{"formula": "RbCuTe3", "sg": "P21/c, No. 14", "xc": "r2SCAN", "shear modulus μ [GPa]": 7, "elastic modulus [GPa]": 18}
{"formula": "Hg2Pd2O7", "sg": "Fd-3m, No. 227", "xc": "r2SCAN", "shear modulus μ [GPa]": 73, "elastic modulus [GPa]": 192}
{"formula": "B2 TiRu", "sg": "Pm-3m", "xc": "r2SCAN", "shear modulus μ [GPa]": 118, "elastic modulus [GPa]": 303, "Poisson's ratio": 0.28, "volumetric mass density [g/cm3]": 8.58, "B [GPa]": 231, "universal anisotropy index A^U": 0.42}
{"formula": "Sc2V2C3", "sg": "C2/m, No. 12", "xc": "r2SCAN", "shear modulus μ [GPa]": 128, "elastic modulus [GPa]": 308, "Poisson's ratio": 0.20, "volumetric mass density [g/cm3]": 4.40, "B [GPa]": 168, "universal anisotropy index A^U": 0.22}
{"formula": "ScZrTe", "sg": "P4/nmm, No. 129", "xc": "r2SCAN", "shear modulus μ [GPa]": 26.9, "elastic modulus [GPa]": 73.3, "Poisson's ratio": 0.36, "volumetric mass density [g/cm3]": 6.40, "B [GPa]": 90.5, "universal anisotropy index A^U": 9.6}
{"formula": "NiH6C4O6", "sg": "P21/c, No. 14", "xc": "r²SCAN+rVV10", "shear modulus μ [GPa]": 17, "elastic modulus [GPa]": 39}
{"formula": "LiVN", "sg": "F-43m, No. 216", "xc": "r2SCAN", "shear modulus μ [GPa]": 98, "elastic modulus [GPa]": 244}
{"formula": "HfMoP", "sg": "P-62m", "xc": "r²SCAN+rVV10", "shear modulus μ [GPa]": 132, "elastic modulus [GPa]": 330}